Simulation summary

DFT (r2SCAN) run on VFeAu (I4mm, #107) finished: distance to the convex hull = 88 meV atom⁻¹, cohesion energy = 4.31 eV/atom, electronic density of states at the Fermi level N(E_F) = 0.50 per eV per atom, unrenormalised electronic heat capacity coefficient = 3.57 mJ/(mol K²), ρ_calc = 11.52 g/cc, formation energy with SOC = -0.082 eV/atom
PET-OMAD-S (machine-learned potential) run on M-type LuTaO4 finished: softest optical mode frequency at q = 0 (negative if unstable) = 96.27 cm⁻¹, isotropically averaged linear thermal expansion coefficient (TEC) at 300 K = 14.91 10⁻⁶/K, heat-capacity-weighted average of the mode Grüneisen parameters at 300 K = 2.212, C_p at 300 K = 121.02 J/(mol K), standard entropy at 298.15 K = 132.48 J/(mol K)
PBEsol+DMFT run on CuIrNiAl (Pmmm) finished: Sommerfeld coefficient γ = 4.252 mJ/(mol K²)
PBEsol+DMFT run on CaCo4As2 (P42/mnm, #136), (100) face, 14.4 Å thin film finished: Sommerfeld coefficient γ = 63.308 mJ/(mol K²)
r²SCAN+rVV10 run on In4I3Cl2 (C2/m, #12) finished: distance to the convex hull = 83 meV atom⁻¹, cohesion energy = 2.66 eV/atom, electronic density of states at the Fermi level N(E_F) = 0.34 per eV per atom, unrenormalised electronic heat capacity coefficient = 7.20 mJ/(mol K²), ρ_calc = 4.99 g/cc, formation energy with SOC = -0.694 eV/atom
DFT (r2SCAN) run on ScIrSn (P63/mmc, #194) finished: distance to the convex hull = 61 meV atom⁻¹, cohesion energy = 5.60 eV/atom, electronic density of states at the Fermi level N(E_F) = 0.40 per eV per atom, unrenormalised electronic heat capacity coefficient = 2.82 mJ/(mol K²), ρ_calc = 10.63 g/cc, formation energy with SOC = -0.789 eV/atom
PBEsol+DMFT run on ZrTiSi2Se2 (P4mm) finished: Sommerfeld coefficient γ = 0.978 mJ/(mol K²)
DFT (r2SCAN) run on Cu2Au3Zn4 (C2/m) finished: distance to the convex hull = 19 meV atom⁻¹, cohesion energy = 2.83 eV/atom, electronic density of states at the Fermi level N(E_F) = 0.28 per eV per atom, unrenormalised electronic heat capacity coefficient = 5.85 mJ/(mol K²), ρ_calc = 12.44 g/cc, formation energy with SOC = -0.178 eV/atom
PBEsol+DMFT run on LaNiAs2 (P4/nmm, #129), (001) plane strained biaxially by -1% finished: Sommerfeld coefficient γ = 9.556 mJ/(mol K²)
DFT (r2SCAN) run on V2W (P-3m1, #164) finished: distance to the convex hull = 0.0 meV atom⁻¹, cohesion energy = 5.83 eV/atom, electronic density of states at the Fermi level N(E_F) = 1.12 per eV per atom, unrenormalised electronic heat capacity coefficient = 7.95 mJ/(mol K²), ρ_calc = 11.18 g/cc, formation energy with SOC = -0.051 eV/atom
a learned potential, harmonic, at constant volume, without any electrons' part, on a structure that the potential relaxed and DFT didn't run on ScMo2C2H (Imm2, #44) finished: harmonic vibrational heat capacity at T = 298 K using a machine-learning force field (MLFF) = 98.4 J/(mol K)
DFT (r2SCAN) run on Sc2Mn3Al (C2, #5) finished: distance to the convex hull = 11 meV atom⁻¹, cohesion energy = 3.82 eV/atom, electronic density of states at the Fermi level N(E_F) = 0.97 per eV per atom, unrenormalised electronic heat capacity coefficient = 13.74 mJ/(mol K²), ρ_calc = 4.42 g/cc
DFT (r2SCAN) run on RuIrCu (P4/nmm, #129) finished: distance to the convex hull = 77 meV atom⁻¹, cohesion energy = 5.73 eV/atom, electronic density of states at the Fermi level N(E_F) = 0.74 per eV per atom, unrenormalised electronic heat capacity coefficient = 5.25 mJ/(mol K²), ρ_calc = 15.01 g/cc, formation energy with SOC = 0.036 eV/atom
DFT (r2SCAN) run on NaGaO2 (R-3m, #166) finished: heat capacity C_v at 50 K = 6.4 J/(mol K), heat capacity C_v at 100 K = 28.0 J/(mol K), heat capacity C_v at 200 K = 62.4 J/(mol K), heat capacity C_v at 298 K = 78.8 J/(mol K), heat capacity C_v at 600 K = 93.6 J/(mol K), heat capacity C_v at 1000 K = 97.6 J/(mol K)
DFT (r2SCAN) run on BiScIn2O6 (R3) finished: heat capacity C_v at 50 K = 36 J/(mol K), heat capacity C_v at 100 K = 91 J/(mol K), heat capacity C_v at 200 K = 169 J/(mol K), heat capacity C_v at 298 K = 204 J/(mol K), heat capacity C_v at 600 K = 236 J/(mol K), heat capacity C_v at 1000 K = 245 J/(mol K)
PBEsol+DMFT run on Co3Cu2Al2 (R3m, #160), (11-20) face, 3.9 Å thin film finished: Sommerfeld coefficient γ = 200.20 mJ/(mol K²)